Calculated properties

At the PET-OMat-S (machine-learned potential) level, HgPb2SeTe2 [P-3m1, trigonal] shows a cell volume V (Z = 1) of 188.7 Å³ and a volume per atom of 31.46 Å³.

At the r2SCAN+rVV10 level, BeCd3Te4 [I-42m, tetragonal] shows a unit cell volume of 496.8 Å³ and a number of atoms in the cell of 16.

According to DFT (PBEsol), zinc-blende HgSe [F-43m] has a cell volume of 232.2 Å³, a number of formula units Z of 4 and a volume per atom of 29.02 Å³.

At the HSE06 hybrid DFT level, 2H-AlCuO2 shows a unit cell volume of 79.87 Å³ and a number of atoms in the cell of 8.

According to HSE06 hybrid DFT, Be2MgTe3 [Cc, monoclinic] has a unit-cell volume of 617.2 Å³, a number of formula units Z of 4 and a volume per atom of 25.72 Å³.

At the PET-OMat-S (machine-learned potential) level, InNiMg5 [P4/mmm, tetragonal] shows a cell volume V (7 atoms) of 145.3 Å³ and a volume per atom of 20.75 Å³.

At the DFT (PBEsol) level, Mo2VCsO8 [P-3m1, trigonal] shows a unit-cell volume (Z = 1) of 221.7 Å³.

According to r2SCAN meta-GGA, InSr2BSe5 [Pmc2_1, orthorhombic] has a unit-cell volume of 503.1 Å³ and a number of formula units Z of 2.

According to DFT (PBEsol), VTa5C6 [C2/m, monoclinic] has a unit cell volume (24 atoms) of 255.4 Å³.

According to r2SCAN+rVV10, YAl3Se6 [P2/m] has a cell volume (Z = 2) of 543.2 Å³.

According to HSE06 hybrid DFT, Au2LiCl3 [C222_1, orthorhombic] has a cell volume (24 atoms) of 655.2 Å³.

According to r2SCAN+U, AlFeF6 [R-3, rhombohedral] has a unit cell volume (hexagonal axes, Z = 3) of 279.4 Å³.